First-principles data

G0W0 from r2SCAN predicts that tetragonal HfLiMg (space group P4/nmm) has a lifetime of electrons at 2 eV by G0W0 of 5.3 fs, an inelastic mean free path of electrons at 2 eV by G0W0 of 2.2 nm, an inelastic mean free path of electrons at 5 eV by G0W0 of 0.6 nm, a lifetime of holes at 2 eV by G0W0 of 3.7 fs and an inelastic mean free path of holes at 2 eV by G0W0 of 1.5 nm.